Computed values

r²SCAN+D3(BJ) predicts that BiTe2 (C2/m, no. 12) has an average distance from the Bi site to its 5 nearest neighbors of 3.112 Å.